First-principles data

Compound	Symmetry	Case	Functional	Remark	Energy per atom referenced to the C2/m atomic arrangement [meV per atom]
BaY2Se3	P-3m1	P3m1 order with 33% unlike pairs	TM	doubtful: it includes the strain energy of another functional's geometry	0.016